Simulation summary

Mg4Ir2InGe [P-6m2] by r2SCAN → volume per atom 18.3 Å³ per atom